Calculated properties

## Au4C3 [R-3m]
PBE+D3 results
unit cell volume (hexagonal axes, 21 atoms): 307.3 Å³